Simulation summary

Formula	Symmetry	Method	Computed Eg^dir (with SOC) [eV]
Sn4OS3	#31	r²SCAN+rVV10	1.45
Na2AcTcN4	#31	r2SCAN	2.34
NaTl3Be2F8	#164	r2SCAN	4.40
SnP2O6	#61	r²SCAN+rVV10	4.05
K4ThSe4	#12	r²SCAN+rVV10	1.98
RbAg3TeSe	#12	r²SCAN+rVV10	0.44
CuHgSI	#33	r²SCAN+rVV10	0.93